Q: What does PBEsol give for monoclinic Gd2O3 [C2/m] (-1.2% (001) biaxial strain)?
A: The longest distance from Gd to its first shell of neighbours is 2.707 Å and the strain normal to the (001) plane is 0.784 %.